Computed values

Task: estimate the r2SCAN result for NdRu4B4 (I4_1/acd, No. 142).
Answer: interband ε2 (3 eV) 17 and interband ε2 (5 eV) 8.7